Calculations on TiPtCu in Cmcm, #63 with r2SCAN yield a cell volume V (Z = 4) of 169.9 Å³ and a volume per atom of 14.16 Å³. With r2SCAN, we obtain for Ag6In2SnSb in P-6m2 a cell volume V (Z = 1) of 220.3 Å³. Calculations on Pb5Ge3O8 in Cm, #8 with PBEsol yield a cell volume V of 544.2 Å³ and a number of atoms in the cell of 32. With PBEsol, we obtain for YSbO4 in P2_1/c, #14 a cell volume V of 156.2 Å³ and a number of atoms in the cell of 12.